Calculated properties

triclinic LiMg8Zn8Si16P31 (P1)
functional: LAK
unit-cell volume: 1293 Å³
number of formula units Z: 1

orthorhombic BaIn5 (Cmmm)
functional: r2SCAN
unit-cell volume (Z = 2): 353.3 Å³

HfZrC2 (P4/mmm)
functional: PET-OMAD-S (machine-learned potential)
unit-cell volume (4 atoms): 49.95 Å³
volume per atom: 12.49 Å³

cubic In2Ge2O7
functional: PBEsol
unit-cell volume: 931.4 Å³
number of formula units Z: 8
volume per atom: 10.58 Å³

PdRu3Ge4 (Pm)
functional: r2SCAN
unit-cell volume: 120.3 Å³
number of atoms in the cell: 8

cubic Sr3CdO4 (Pm-3m)
functional: HSE06
unit-cell volume (8 atoms): 128.6 Å³
volume per atom: 16.07 Å³

rhombohedral Ba3Ni2NbO9 (R3m)
functional: r²SCAN+U
unit-cell volume (hexagonal axes): 619.6 Å³
number of atoms in the cell: 45

monoclinic K2ScSbTe4 (P2/m)
functional: LDA
unit-cell volume: 256.3 Å³
number of formula units Z: 1
volume per atom: 32.04 Å³

trigonal SbTe (P-3m1)
functional: r²SCAN+rVV10
unit-cell volume: 388.8 Å³
number of atoms in the cell: 12
volume per atom: 32.40 Å³

monoclinic SrNiHf2O6 (P21/m)
functional: r²SCAN+U
unit-cell volume (80 atoms): 1035 Å³

KLuAg8Sb4 (C2/m)
functional: PET-OMAD-S (machine-learned potential)
unit-cell volume (28 atoms): 600.5 Å³

monoclinic Sr3CaNi4O8 (Pm)
functional: r2SCAN
unit-cell volume: 200.2 Å³
number of formula units Z: 1

MgTiVO4 (Imma)
functional: r²SCAN+U
unit-cell volume: 305.2 Å³
number of formula units Z: 4

monoclinic Al2S2ClBr (Cm)
functional: r²SCAN+D3(BJ)
unit-cell volume: 300.1 Å³
number of formula units Z: 2

tetragonal ThIr2Si2 (I4/mmm)
functional: PBEsol
unit-cell volume: 168.4 Å³
number of formula units Z: 2

CuPt-ordered InAlP2
functional: PBE+D3(BJ)
unit-cell volume (hexagonal axes): 273.0 Å³
number of formula units Z: 3

hexagonal ZnSe
functional: PET-OMat-S (machine-learned potential)
unit-cell volume: 94.59 Å³
number of atoms in the cell: 4

orthorhombic CoNiSi (Pnma)
functional: PBEsol
unit-cell volume (Z = 4): 124.9 Å³
volume per atom: 10.41 Å³

tetragonal Ni12Cu5Zn5InTe2 (P4/mmm)
functional: r2SCAN
unit-cell volume (25 atoms): 335.8 Å³

monoclinic GeSi5C5Sn (Cm)
functional: PBEsol
unit-cell volume (Z = 2): 304.1 Å³

monoclinic NiWB2 (Pm)
functional: HISS
unit-cell volume (Z = 1): 36.46 Å³
volume per atom: 9.116 Å³

tetragonal InAlSb2 (P-4m2)
functional: HSE06
unit-cell volume: 128.1 Å³
number of formula units Z: 1

orthorhombic FeSb2 (Pnnm)
functional: r2SCAN
unit-cell volume (6 atoms): 126.8 Å³

Ca2LaYCu2Se6 (Pm)
functional: PBEsol
unit-cell volume (12 atoms): 289.4 Å³
volume per atom: 24.12 Å³

orthorhombic TaNb5Co4Ni2 (Imm2)
functional: PET-OMat-S (machine-learned potential)
unit-cell volume: 346.6 Å³
number of atoms in the cell: 24

orthorhombic Y4NS3 (Cmmm)
functional: LDA
unit-cell volume (Z = 2): 295.7 Å³

AlCl3 (R-3)
functional: r²SCAN+D3(BJ)
unit-cell volume (hexagonal axes): 531.3 Å³
number of atoms in the cell: 24

tetragonal EuAgSF (P4/nmm)
functional: HSE12s
unit-cell volume: 151.6 Å³
number of atoms in the cell: 8

tetragonal FePdP (P4/nmm)
functional: PBEsol
unit-cell volume: 74.15 Å³
number of formula units Z: 2
volume per atom: 12.36 Å³

CrMn2Se3 (Immm)
functional: PBEsol
unit-cell volume (12 atoms): 216.7 Å³
volume per atom: 18.06 Å³

trigonal Ru2SiGe (P-3m1)
functional: r2SCAN
unit-cell volume: 156.4 Å³
number of atoms in the cell: 12

tetragonal Ni9Pt2Pd (P4/mmm)
functional: LDA
unit-cell volume: 134.5 Å³
number of formula units Z: 1